Simulation summary

Within r²SCAN, Ba2CuO4 (I4/mmm) is found to have a cell volume V of 207.5 Å³, a number of formula units Z of 2 and a volume per atom of 14.82 Å³.

Within PBEsol+D3(BJ), hexagonal RbZnAs (No. 187) is found to have a cell volume V of 78.98 Å³, a number of formula units Z of 1 and a volume per atom of 26.33 Å³.

hexagonal La3AuSiSe7 (No. 173) was studied in r²SCAN+rVV10, where its cell volume V equals 615.8 Å³, its number of formula units Z equals 2 and its volume per atom equals 25.66 Å³.

Within PET-OMat-S (machine-learned potential), monoclinic CuAlSTe (No. 9) is found to have a cell volume V (16 atoms) of 365.9 Å³ and a volume per atom of 22.87 Å³.

rhombohedral La2Co6Ni11C3 (No. 166) was studied in r²SCAN, where its cell volume V (hexagonal axes, 66 atoms) equals 791.3 Å³.

Within r²SCANh, triclinic Li16Tl15Zn16PtS32 (No. 1) is found to have a cell volume V (80 atoms) of 1676 Å³.

tetragonal CdSc2Zr (No. 123) was studied in GGA-PBEsol, where its cell volume V equals 87.70 Å³ and its number of atoms in the cell equals 4.

Within MACE-MPA-0 (machine-learned potential), monoclinic HfTiN2 (No. 12) is found to have a cell volume V of 172.0 Å³ and a number of formula units Z of 4.